Computed values

Formula  Space group  Method  Result
WMo  Fd-3m  r2SCAN meta-GGA  N(EF) with SOC 0.48 per eV per atom
La4SnPTe2  P2/m  r2SCAN+rVV10  N(EF) with SOC 0.33 per eV per atom
NbFeRuIr  Pmmm  r2SCAN meta-GGA  N(EF) with SOC 0.59 per eV per atom; cohesive energy per atom with spin-orbit coupling (SOC) 6.17 eV atom⁻¹
V6Mn5Ir  Immm  r2SCAN meta-GGA  N(EF) with SOC 0.53 per eV per atom; cohesive energy per atom with spin-orbit coupling (SOC) 4.48 eV atom⁻¹
ScMg2Au2Zn2  R-3m  r2SCAN meta-GGA  N(EF) with SOC 0.38 per eV per atom
GaNb2Te4  P21/c  r2SCAN+rVV10  N(EF) with SOC 0.41 per eV per atom
W8Cr  I4/mmm  r2SCAN meta-GGA  N(EF) with SOC 0.36 per eV per atom; cohesive energy per atom with spin-orbit coupling (SOC) 7.07 eV atom⁻¹
Ca2Os2Ge2C  C2/m  r2SCAN meta-GGA  N(EF) with SOC 0.34 per eV per atom
IrIn3  Pnma  r2SCAN meta-GGA  N(EF) with SOC 0.36 per eV per atom
W3Fe  Cmmm  r2SCAN meta-GGA  N(EF) with SOC 0.48 per eV per atom; cohesive energy per atom with spin-orbit coupling (SOC) 6.74 eV atom⁻¹
Rb2PtI5  Cmmm  r2SCAN+rVV10  N(EF) with SOC 0.09 per eV per atom
SrPd3Sb2  C2/m  r2SCAN meta-GGA  N(EF) with SOC 0.46 per eV per atom
TiW8  I4/mmm  r2SCAN meta-GGA  N(EF) with SOC 0.30 per eV per atom; cohesive energy per atom with spin-orbit coupling (SOC) 7.32 eV atom⁻¹
CaAu4Al8Si  I4/mmm  r2SCAN meta-GGA  N(EF) with SOC 0.22 per eV per atom
Ba3Au2In7  R-3m  r2SCAN meta-GGA  N(EF) with SOC 0.50 per eV per atom
Ta3MoCo2  Fmm2  r2SCAN meta-GGA  N(EF) with SOC 0.76 per eV per atom
ScHfGaGe3  Amm2  r2SCAN meta-GGA  N(EF) with SOC 0.37 per eV per atom
Zr2CuAu3Al2  P3m1  r2SCAN meta-GGA  N(EF) with SOC 0.50 per eV per atom
WPt2Ag  P4/mmm  r2SCAN meta-GGA  N(EF) with SOC 0.43 per eV per atom
Sr3Au3Zn8  Immm  r2SCAN meta-GGA  N(EF) with SOC 0.42 per eV per atom
LaRhPtIn  P-6m2  r2SCAN meta-GGA  N(EF) with SOC 0.51 per eV per atom
Fe3PtSb8  P2/m  r2SCAN meta-GGA  N(EF) with SOC 0.23 per eV per atom
SrIn3Sn  Cmcm  r2SCAN meta-GGA  N(EF) with SOC 0.29 per eV per atom
La4Fe2Sn5  P-1  r2SCAN meta-GGA  N(EF) with SOC 0.42 per eV per atom
CaCuSn  Pnma  r2SCAN meta-GGA  N(EF) with SOC 0.44 per eV per atom
Sb17S27  P1  r2SCAN+rVV10  N(EF) with SOC 0.16 per eV per atom
Ba2N2At  C2/c  r2SCAN+rVV10  N(EF) with SOC 0.33 per eV per atom
Sc2Ir2Ga  Immm  r2SCAN meta-GGA  N(EF) with SOC 0.43 per eV per atom
Li3Ba6I14  P3  r2SCAN+rVV10  N(EF) with SOC 0.22 per eV per atom
Y10NiSb5  Pmc21  r2SCAN+rVV10  N(EF) with SOC 0.57 per eV per atom
Mg4RuIrSn2  P-6m2  r2SCAN meta-GGA  N(EF) with SOC 0.60 per eV per atom
Ba3GaBi  C2/m  r2SCAN+rVV10  N(EF) with SOC 0.21 per eV per atom